DFT results

At the r2SCAN level, Li4Ru [#139] shows a volume of the conventional unit cell of 140.5 Å³ and a number of atoms in the cell of 10. According to HSE06, β-BaHfP2O8 has a volume of the conventional unit cell of 180.3 Å³ and a number of formula units Z of 1. According to AM05, HgTlAlSeTe3 [P1] has a volume of the conventional unit cell (7 atoms) of 227.8 Å³. According to MACE-MPA-0 (machine-learned potential), TaIr2 [#65] has a volume of the conventional unit cell (12 atoms) of 184.8 Å³.